HSE predicts that Pt2AuZn3 (P4/mmm) has a V/N of 14.9 A^3/atom.